DFT results

Q: What does MACE-MPA-0 (machine-learned potential) give for ordered In0.75Al0.25Sb in #6?
A: The cell volume (8 atoms) is 275.2 Å³.

Task: estimate the HSE result for Ag2BiBr2F3 in P-1.
Answer: cell volume 415.8 Å³ and number of formula units Z 2

Task: estimate the r2SCAN-L result for KMnF2Cl2 in #123.
Answer: cell volume (Z = 1) 119.7 Å³

Task: estimate the HSE result for CdAl2O4 in #74.
Answer: cell volume (28 atoms) 294.6 Å³ and volume per atom 10.52 Å³